{"formula": "CrCo5Ir6", "sg": "Immm", "xc": "r2SCAN", "electronic density of states at the Fermi level N(E_F) [per eV per atom]": 1.04}
{"formula": "LaMn9Si4", "sg": "I4/mcm", "xc": "r2SCAN", "electronic density of states at the Fermi level N(E_F) [per eV per atom]": 0.66}
{"formula": "La10Ga3As3", "sg": "P-62m", "xc": "r2SCAN", "electronic density of states at the Fermi level N(E_F) [per eV per atom]": 0.81}
{"formula": "V2NiAl", "sg": "P4/mmm", "xc": "r2SCAN", "electronic density of states at the Fermi level N(E_F) [per eV per atom]": 1.00}
{"formula": "Ta4MnGe", "sg": "P4/mcc", "xc": "r2SCAN", "electronic density of states at the Fermi level N(E_F) [per eV per atom]": 0.67}
{"formula": "InGa6", "sg": "P4/nbm", "xc": "r2SCAN", "electronic density of states at the Fermi level N(E_F) [per eV per atom]": 0.43}
{"formula": "Mn2CoB2", "sg": "P4/mbm", "xc": "r2SCAN", "electronic density of states at the Fermi level N(E_F) [per eV per atom]": 0.34}
{"formula": "Ba8AgN2", "sg": "C2/m", "xc": "r2SCAN+rVV10", "electronic density of states at the Fermi level N(E_F) [per eV per atom]": 0.62}
{"formula": "PrPdSn", "sg": "P-62m", "xc": "r2SCAN", "electronic density of states at the Fermi level N(E_F) [per eV per atom]": 0.31}
{"formula": "NiRhPt2", "sg": "I4/mmm", "xc": "r2SCAN", "electronic density of states at the Fermi level N(E_F) [per eV per atom]": 1.14}
{"formula": "Y2Ni3AlGe4", "sg": "P-4m2", "xc": "r2SCAN", "electronic density of states at the Fermi level N(E_F) [per eV per atom]": 0.34}
{"formula": "RhIr2", "sg": "P4/mmm", "xc": "r2SCAN", "electronic density of states at the Fermi level N(E_F) [per eV per atom]": 0.98}
{"formula": "LaMgIrIn3", "sg": "Pmma", "xc": "r2SCAN", "electronic density of states at the Fermi level N(E_F) [per eV per atom]": 0.41}
{"formula": "Pd8Ga2Se", "sg": "C2/m", "xc": "r2SCAN", "electronic density of states at the Fermi level N(E_F) [per eV per atom]": 0.39}
{"formula": "ZrTaS4", "sg": "C2/m", "xc": "r2SCAN+rVV10", "electronic density of states at the Fermi level N(E_F) [per eV per atom]": 0.36}
{"formula": "La6GaAl2", "sg": "Immm", "xc": "r2SCAN", "electronic density of states at the Fermi level N(E_F) [per eV per atom]": 1.14}